r2SCAN+U gives AgScCr$_{2}$O$_{7}$ (C2, no. 5) a C46 of 15.1 GPa.
r2SCAN gives Y$_{4}$Ni$_{2}$AlGe$_{4}$ (C2/m, no. 12) a C44 of 76.3 GPa, a C55 of 50.7 GPa, a C66 of 77.8 GPa, a C15 of -16.4 GPa, a C25 of 10.6 GPa and a C35 of 2.7 GPa.
r2SCAN predicts that La4Cu2N (C2/m) has a C46 of -1.5 GPa.
r2SCAN predicts that Sc$_{2}$RuPt (P4/mmm, no. 123) has a C11 of 271 GPa, a C12 of 102 GPa, a C13 of 95.0 GPa, a C33 of 275 GPa, a C44 of 62.6 GPa and a C66 of 69.1 GPa.
r2SCAN gives Mg$_{2}$Pt$_{2}$Al$_{3}$ (C2/m, no. 12) a C46 of 4.0 GPa.
r2SCAN gives Mg$_{9}$GaSn$_{2}$ (P4/mmm, no. 123) a C11 of 90.3 GPa, a C12 of 27.0 GPa, a C13 of 25.1 GPa, a C33 of 89.2 GPa, a C44 of 24.2 GPa and a C66 of 26.1 GPa.
r2SCAN gives Cr$_{2}$Fe (Fmmm, no. 69) (remark: elastically unstable) a C44 of -12.9 GPa, a C55 of 117 GPa and a C66 of 91.5 GPa.
r2SCAN predicts that Sr2Pd2Ga (Fdd2) has a C11 of 79.8 GPa, a C12 of 47.6 GPa, a C13 of 35.6 GPa, a C22 of 90.4 GPa, a C23 of 39.0 GPa and a C33 of 79.1 GPa.
r2SCAN predicts that CaNb$_{2}$Ru$_{3}$ (P4/mmm, no. 123) has a C11 of 304 GPa, a C12 of 87.6 GPa, a C13 of 77.1 GPa, a C33 of 212 GPa, a C44 of 58.7 GPa and a C66 of 76.1 GPa.
r2SCAN gives LaRhAuSi2 (I-4m2) a C11 of 194 GPa, a C12 of 76.6 GPa, a C13 of 108 GPa, a C33 of 207 GPa, a C44 of 74.1 GPa and a C66 of 25.1 GPa.
r2SCAN predicts that LaTaSi$_{3}$ (P6$_{3}$/mmc, no. 194) has a C11 of 246 GPa, a C12 of 83.4 GPa, a C13 of 64.1 GPa, a C33 of 222 GPa and a C44 of 82.8 GPa.
r2SCAN predicts that cubic rubidium magnesium fluoride has a C11 of 135 GPa, a C12 of 47.7 GPa and a C44 of 54.3 GPa.